crystal; space group; case; functional; remark; result
PdPtSb; P4/nmm; -; r2SCAN; -; "spectral position of the reflectivity minimum 410 nm; reflectivity at the bottom of the spectral dip 41 %"
Ba₃(BO₃)As; P6₃/mmc, hexagonal; As antisite on the O site, in the growth that favours it most; r2SCAN with HSE06 band edges; -; "energy of formation for net charge 0 with the electron chemical potential at the VBM 2.32 eV; energy of formation for net charge -1 with the electron chemical potential at the VBM 3.35 eV"
MnGe2F6; P21/c; -; r2SCAN+U; -; "C44 17.3 GPa; C55 11.8 GPa; C66 9.9 GPa; C15 2.3 GPa; C25 -2.0 GPa; C35 9.1 GPa"
Eu2H2BrCl; P4mm; -; r2SCAN; -; "distance to the convex hull 6 meV/atom; atomisation energy per atom 3.61 eV per atom; ρ 5.89 g cm⁻³"
La₈Ir₅Pd; I4̄, tetragonal; Mössbauer signal from 193Ir nuclei; r2SCAN; -; ⟨δ⟩ relative to Ir metal 2.93 mm/s
Mg₂Ga₃; P4/mbm, tetragonal; -; r2SCAN; -; "volume-normalized absorption cross section of a small nanosphere in water (400–700 nm) 6.5 μm²/μm³; volume-normalized absorption cross section of a small nanosphere in water (700–1350 nm) 5.6 μm²/μm³"
Zr₆P₂O; C2/m, monoclinic; -; r2SCAN; -; "Vzz(P) 2.00 ×10²¹ V/m²; phosphorus electric field gradient (EFG) asymmetry parameter 0.97; Vzz(O) 2.19 ×10²¹ V/m²; oxygen electric field gradient (EFG) asymmetry parameter 0.57; size of the O NMR quadrupolar coupling CQ 1.36 MHz; highest ν_NQR(O) 0.385 MHz"
MoTeSe; R3m, rhombohedral; -; r2SCAN+rVV10; -; formation enthalpy -0.51 eV per atom
alpha-germanium nitride; -; H interstitial; r2SCAN with HSE06 band edges; -; "transition level (+/-) above Ev 3.28 eV; transition level (+/-) below Ec 0.51 eV"
Ag(111) bonded to Li₃PO₄(110); -; -; r2SCAN+rVV10; this method failed a lab check: a work of adhesion's change between two substrates; "interfacial work of separation 0.400 J/m^2; W_adh (upper limit 2 × metal surface energy) 0.399 J/m^2; equilibrium wetting angle θeq 133 °"
Ca2GeSe4; P21; -; r2SCAN+rVV10 shifted to the HSE06 gap; -; "principal refractive index at 589 nm (axis inclined 4° to c) 2.63; b-axis refractive index at 589 nm 2.65; refractive index n for 589 nm light polarised nearly normal to the b–c plane 2.69"
K₃YF₇; Cm, monoclinic; -; HSE06; -; calculated spin-resolved band gap (one channel) 8.98 eV
HfMo₂; P6₃/mmc, hexagonal; -; r2SCAN; -; "imaginary dielectric function ε2 (interband only) at 3 eV 21; imaginary dielectric function ε2 (interband only) at 5 eV 11"
ordered InP₀.₂₅Sb₀.₇₅; R3m, rhombohedral; -; HSE06; doubtful: it includes the strain energy of another functional's geometry; formation enthalpy -0.21 eV per atom
RaAc₂MnS₅; I4/mcm, tetragonal; -; HSE06; -; "calculated minimum direct band gap 2.87 eV; calculated Eg (with SOC) 2.60 eV"
YAu4Al8Si; I4/mmm; -; r2SCAN; -; mean interband ε″ (800–2500 nm) 29